Simulation summary

formula & space group & functional & result \\
\hline
Pt$_{2}$SnO$_{6}$ & P$\bar{3}$1m & r2SCAN+rVV10 & unit cell volume 108.2 Å³; number of formula units Z 1; volume per atom 12.02 Å³ \\
hcp Hf & P63/mmc & revPBE & volume of the conventional unit cell (2 atoms) 45.94 Å³; volume per atom 22.97 Å³ \\
Nb$_{2}$GeS & Imm2 & PBEsol & cell volume (8 atoms) 129.4 Å³; volume per atom 16.17 Å³ \\
YSc4N5 & R-3m & PBEsol & unit-cell volume (hexagonal axes, 30 atoms) 353.7 Å³ \\
calcite CaCO3 & R-3c & revTPSS & unit-cell volume (hexagonal axes) 374.4 Å³; number of formula units Z 6; volume per atom 12.48 Å³ \\
Ga2B2AsBi3 & C2 & LDA & cell volume 360.5 Å³; number of atoms in the cell 16 \\
Co$_{8}$Ge & R$\bar{3}$ & r2SCAN & cell volume (hexagonal axes, 27 atoms) 303.5 Å³; volume per atom 11.24 Å³ \\
VCo$_{3}$Zn$_{2}$ & P4/mmm & LDA & volume of the conventional unit cell (6 atoms) 66.07 Å³; volume per atom 11.01 Å³ \\
beryllium (Be) & P6$_{3}$/mmc & PBE & volume of the conventional unit cell 15.82 Å³; number of atoms in the cell 2 \\
Li$_{4}$PmTm$_{3}$Te$_{8}$ & R$\bar{3}$m & r2SCAN+rVV10 & volume of the unit cell (hexagonal axes, 48 atoms) 1352 Å³ \\
CrMnP$_{2}$ & P$\bar{3}$m1 & PET-OMat-S (machine-learned potential) & unit cell volume (4 atoms) 49.80 Å³ \\
KHg$_{2}$InO$_{4}$ & P2/m & r2SCAN & cell volume 143.4 Å³; number of formula units Z 1 \\
YSc3(BO3)4 & R32 & r2SCAN & unit cell volume (hexagonal axes, Z = 3) 647.4 Å³ \\
zinc-blende ZnS & F-43m & PET-OMat-S (machine-learned potential) & volume of the conventional unit cell 161.6 Å³; number of atoms in the cell 8 \\
SnGe & Cm & r2SCAN+D3(BJ) & conventional cell volume 340.2 Å³; number of formula units Z 6 \\
NaInTe2 & I-42d & r2SCAN+rVV10 & unit cell volume 595.7 Å³; number of atoms in the cell 16; volume per atom 37.23 Å³ \\
V$_{2}$CN & Amm2 & PET-OMat-S (machine-learned potential) & unit cell volume (24 atoms) 230.3 Å³; volume per atom 9.596 Å³ \\
InAl2P3 & Cc & r2SCAN & volume of the unit cell 528.8 Å³; number of formula units Z 4; volume per atom 22.03 Å³ \\
UAu2 & P6/mmm & r2SCAN & cell volume 62.73 Å³; number of formula units Z 1 \\
CsMn$_{2}$Sb$_{2}$ & I4/mmm & PBEsol & cell volume 271.6 Å³; number of formula units Z 2 \\
HfZrSn$_{2}$O$_{8}$ & P$\bar{1}$ & PBE & conventional cell volume (12 atoms) 154.8 Å³ \\
Pb$_{7}$Bi$_{4}$Se$_{13}$ & C2/m & r2SCAN+rVV10 & volume of the conventional unit cell 1398 Å³; number of formula units Z 2 \\
rhodium dioxide (RhO$_{2}$) & R$\bar{3}$m & HSE06+D3(BJ) & unit cell volume (hexagonal axes, 9 atoms) 101.1 Å³ \\
cadmium chloride (CdCl$_{2}$) & R$\bar{3}$m & LDA & conventional cell volume (hexagonal axes, Z = 3) 210.9 Å³; volume per atom 23.44 Å³ \\